r2SCAN gives Bi₂TbO₄Br (space group #123) a frequency of the highest polar LO mode of 534 cm-1.

r2SCAN predicts that scheelite-type YVO4 (space group I41/a) has a frequency of the highest polar LO mode of 920 cm-1.